{"formula": "NiPS₃(001) surface", "sg": "C2/m", "case": "terminated by 3 S over P", "xc": "r2SCAN+rVV10", "surface energy [J/m²]": 0.16}
{"formula": "U3Np2P2", "sg": "C2/m", "xc": "r²SCAN", "electrons per atom (filled shells, U 6d)": 2.6, "band centre from the Fermi level (filled shells, U 6d) [eV]": -2.77, "electrons per atom (filled shells, U 5f)": 3.1, "band centre from the Fermi level (filled shells, U 5f) [eV]": -0.90, "electrons per atom (filled shells, Np 6d)": 2.5, "electrons per atom (filled shells, Np 5f)": 4.4}